formula & symmetry & theory & Fröhlich coupling constant α$_h$ & Fröhlich coupling constant α$_e$ \\
\hline
CdGaON & Pca2$_1$, No. 29 & r2SCAN & 1.5 & 0.50 \\